Calculated properties

C12H12NO2P (space group P21) was studied in r²SCAN+rVV10, where its Pugh's ratio B/G equals 1.82, its longitudinal speed of sound equals 3.77 km s⁻¹, its transverse speed of sound equals 2.12 km s⁻¹, its average sound velocity equals 2.36 km s⁻¹, its T_D equals 330 K and its κ_L,min equals 0.98 W/m-K.
C2H6O6S2Zn (space group Cc) was studied in r²SCAN+rVV10, where its Pugh's ratio B/G equals 1.86, its longitudinal speed of sound equals 3.58 km s⁻¹, its transverse speed of sound equals 2.00 km s⁻¹, its average sound velocity equals 2.23 km s⁻¹, its T_D equals 307 K and its κ_L,min equals 0.90 W/m-K.
Within r²SCAN, TaCoRuCu (space group Pmmm) (remark: metallic, and in good metals electrons carry most of the heat) is found to have a Pugh's ratio B/G of 2.20, a longitudinal speed of sound of 5.37 km s⁻¹, a transverse speed of sound of 2.85 km s⁻¹, an average sound velocity of 3.19 km s⁻¹, a T_D of 401 K and a κ_L,min of 1.1 W/m-K.
Within r²SCAN, Ce1 Hf7 O16 (space group P1) is found to have a Pugh's ratio B/G of 2.02, a longitudinal speed of sound of 5.95 km s⁻¹, a transverse speed of sound of 3.25 km s⁻¹, an average sound velocity of 3.62 km s⁻¹, a T_D of 478 K and a κ_L,min of 1.4 W/m-K.
Within r²SCAN+rVV10, C11H11NO2 (space group P21) is found to have a Pugh's ratio B/G of 1.97, a longitudinal speed of sound of 3.92 km s⁻¹, a transverse speed of sound of 2.16 km s⁻¹, an average sound velocity of 2.40 km s⁻¹, a T_D of 347 K and a κ_L,min of 1.1 W/m-K.
Within r²SCAN, Cu3 Te4 Zn1 (space group P-43m) (remark: metallic, and in good metals electrons carry most of the heat) is found to have a Pugh's ratio B/G of 3.86, a longitudinal speed of sound of 2.77 km s⁻¹, a transverse speed of sound of 1.21 km s⁻¹, an average sound velocity of 1.37 km s⁻¹, a T_D of 141 K and a κ_L,min of 0.35 W/m-K.
Cr2 V3 W1 (space group P4/mmm) was studied in r²SCAN (remark: metallic, and in good metals electrons carry most of the heat), where its Pugh's ratio B/G equals 2.34, its longitudinal speed of sound equals 5.26 km s⁻¹, its transverse speed of sound equals 2.74 km s⁻¹, its average sound velocity equals 3.07 km s⁻¹, its T_D equals 385 K and its κ_L,min equals 1.1 W/m-K.
Within r²SCAN, Pd8Al2Se (space group P4/mmm) (remark: metallic, and in good metals electrons carry most of the heat) is found to have a Pugh's ratio B/G of 2.77, a longitudinal speed of sound of 4.99 km s⁻¹, a transverse speed of sound of 2.46 km s⁻¹, an average sound velocity of 2.76 km s⁻¹, a T_D of 332 K and a κ_L,min of 0.90 W/m-K.
In1 Sr2 Zn5 (space group Cmcm) was studied in r²SCAN (remark: metallic, and in good metals electrons carry most of the heat), where its Pugh's ratio B/G equals 1.91, its longitudinal speed of sound equals 3.76 km s⁻¹, its transverse speed of sound equals 2.09 km s⁻¹, its average sound velocity equals 2.33 km s⁻¹, its T_D equals 245 K and its κ_L,min equals 0.55 W/m-K.
Within r²SCAN, Hf1 In1 Rh2 (space group I4/mmm) (remark: metallic, and in good metals electrons carry most of the heat) is found to have a Pugh's ratio B/G of 2.33, a longitudinal speed of sound of 4.91 km s⁻¹, a transverse speed of sound of 2.57 km s⁻¹, an average sound velocity of 2.87 km s⁻¹, a T_D of 335 K and a κ_L,min of 0.86 W/m-K.
Within r²SCAN+rVV10, C12H8MnN2O4 (space group C2/c) is found to have a Pugh's ratio B/G of 3.20, a longitudinal speed of sound of 4.29 km s⁻¹, a transverse speed of sound of 2.01 km s⁻¹, an average sound velocity of 2.27 km s⁻¹, a T_D of 317 K and a κ_L,min of 1.0 W/m-K.
Within r²SCAN+rVV10, NaGaTe2 (space group I4/mcm) is found to have a Pugh's ratio B/G of 2.57, a longitudinal speed of sound of 2.82 km s⁻¹, a transverse speed of sound of 1.43 km s⁻¹, an average sound velocity of 1.60 km s⁻¹, a T_D of 156 K and a κ_L,min of 0.34 W/m-K.
Sr2CaPd9 (space group R-3m) was studied in r²SCAN (remark: metallic, and in good metals electrons carry most of the heat), where its Pugh's ratio B/G equals 2.85, its longitudinal speed of sound equals 4.29 km s⁻¹, its transverse speed of sound equals 2.10 km s⁻¹, its average sound velocity equals 2.36 km s⁻¹, its T_D equals 263 K and its κ_L,min equals 0.66 W/m-K.
Ba1 Pd2 Se4 (space group P21/m) was studied in r²SCAN+rVV10, where its Pugh's ratio B/G equals 2.64, its longitudinal speed of sound equals 3.33 km s⁻¹, its transverse speed of sound equals 1.67 km s⁻¹, its average sound velocity equals 1.88 km s⁻¹, its T_D equals 191 K and its κ_L,min equals 0.43 W/m-K.
Within r²SCAN, Sc3 Te2 (space group Pnma) (remark: metallic, and in good metals electrons carry most of the heat) is found to have a Pugh's ratio B/G of 1.65, a longitudinal speed of sound of 4.99 km s⁻¹, a transverse speed of sound of 2.89 km s⁻¹, an average sound velocity of 3.20 km s⁻¹, a T_D of 331 K and a κ_L,min of 0.72 W/m-K.
Co4 Ga2 Y3 (space group C2/m) was studied in r²SCAN (remark: metallic, and in good metals electrons carry most of the heat), where its Pugh's ratio B/G equals 2.80, its longitudinal speed of sound equals 4.58 km s⁻¹, its transverse speed of sound equals 2.25 km s⁻¹, its average sound velocity equals 2.53 km s⁻¹, its T_D equals 286 K and its κ_L,min equals 0.73 W/m-K.